DFT results

| Formula | Space group | Functional | Result |
|---|---|---|---|
| hexagonal Hf₆BP₂ | P6̄2m | r²SCAN | E_above_hull 34 meV/atom; cohesive energy E_c 6.58 eV/atom; density of states at the Fermi level 0.22 per eV per atom; unenhanced Sommerfeld coefficient γ 4.68 mJ/(mol K²); density 12.32 g/cm³; DFT+SOC formation energy -0.903 eV/atom |
| tetragonal Co₃Ga | I4/mmm | PBEsol+DMFT | Sommerfeld coefficient γ 66.88 mJ/(mol K²) |
| tetragonal FeSn₄ | P4/mcc | PBEsol+DMFT | Sommerfeld coefficient γ 6.700 mJ/(mol K²) |
| monoclinic Rb₃AcF₇ | Cm | r²SCAN | E_above_hull 108 meV/atom; cohesive energy E_c 4.26 eV/atom; density of states at the Fermi level 1.14 per eV per atom; unenhanced Sommerfeld coefficient γ 29.5 mJ/(mol K²); density 4.04 g/cm³; DFT+SOC formation energy -3.189 eV/atom |